DFT results

## rock-salt TaC in Fm-3m, -1.5% biaxial strain in the (110) plane, other dimensions held
r2SCAN results
remark: without LO-TO splitting
top zone-centre optical mode: 591 cm-1

## Hf3GeO8 in Pmmm
PBEsol results
remark: without LO-TO splitting
top zone-centre optical mode: 841 cm-1

## TaAsP in P2/c
PET-MAD-S 1.6 (machine-learned potential) results
remark: without LO-TO splitting
top zone-centre optical mode: 387 cm-1

## Sc2FeCuCo4C2 in I4/mmm
PBEsol results
remark: without LO-TO splitting
top zone-centre optical mode: 723 cm-1

## CdCu2SiTe2S2 in Fmm2
r2SCAN results
remark: without LO-TO splitting
top zone-centre optical mode: 437 cm-1

## RuCo2VTa2 in C2/m
r2SCAN results
remark: without LO-TO splitting
top zone-centre optical mode: 337 cm-1

## Ni3P in I-4
r2SCAN results
remark: without LO-TO splitting
top zone-centre optical mode: 423 cm-1

## Ga3Co2 in P-3m1
HSE06 results
remark: without LO-TO splitting
top zone-centre optical mode: 283 cm-1

## YFeIrSi2 in I-4m2
SevenNet-l3i5 (machine-learned potential) results
remark: without LO-TO splitting
top zone-centre optical mode: 403 cm-1

## SnCdF6 in P312
PBEsol results
remark: without LO-TO splitting
top zone-centre optical mode: 575 cm-1

## CoMn in Pmma, at 8 GPa
HSE12 results
remark: without LO-TO splitting
top zone-centre optical mode: 343 cm-1

## ScHfTaO6 in P42nm, +1.5% uniaxial strain along [100]
PBEsol results
remark: without LO-TO splitting
top zone-centre optical mode: 817 cm-1

## Ti3GeC2 MAX phase
BEEF-vdW results
remark: without LO-TO splitting
top zone-centre optical mode: 655 cm-1
experimental value: highest zone-centre phonon 664 cm⁻¹ (highest Raman-active mode, A1g, Raman spectroscopy)

## Mo4Ti3Ta in Pmmm
HSE06 results
remark: without LO-TO splitting
top zone-centre optical mode: 257 cm-1

## AlGa2In3Sb6 in C222
PET-OMAD-S (machine-learned potential) results
remark: without LO-TO splitting
top zone-centre optical mode: 296 cm-1

## V2NiO6 in C2/c
r2SCAN+U results
remark: without LO-TO splitting
top zone-centre optical mode: 972 cm-1

## Zr4Fe2Pd2Bi3Sb in C2, on the lattice of Zr4Fe2Ni2Bi3Sb
r2SCAN results
remark: without LO-TO splitting
top zone-centre optical mode: 263 cm-1

## Ba5As2O2 in Ima2
r2SCAN+rVV10 results
remark: without LO-TO splitting
top zone-centre optical mode: 371 cm-1

## TiTe in P6_3/mmc
r2SCAN results
remark: has imaginary modes; without LO-TO splitting
top zone-centre optical mode: 247 cm-1

## HgF2 in Pnma, +3% uniaxial strain along [100], other dimensions held
HSE06 results
remark: without LO-TO splitting
top zone-centre optical mode: 370 cm-1

## Sn2PtSe6 in P-3m1
r2SCAN+rVV10 results
remark: without LO-TO splitting
top zone-centre optical mode: 263 cm-1

## barium tetragermanate-type BaSi4O9 in P321
r2SCAN results
remark: without LO-TO splitting
top zone-centre optical mode: 1075 cm-1

## CuIr3Hf2Si4 in P-4m2
PET-OMat-S (machine-learned potential) results
remark: without LO-TO splitting
top zone-centre optical mode: 439 cm-1

## CrBiSbO6 in P4_2nm
r2SCAN+U results
remark: without LO-TO splitting
top zone-centre optical mode: 716 cm-1